CaBi₂O₄ in C2/c, free holes by r2SCAN+SOC (remark: The holes are so heavy that they may hop rather than move in bands, which the calculation assumes) -> thermoelectric power at 900 K and a carrier density of 1e+18 cm⁻³ 788 μV K⁻¹, thermoelectric power at 900 K and a carrier density of 1e+19 cm⁻³ 590 μV K⁻¹, thermoelectric power at 900 K and a carrier density of 1e+20 cm⁻³ 391 μV K⁻¹, thermoelectric power at 900 K and a carrier density of 1e+21 cm⁻³ 194 μV K⁻¹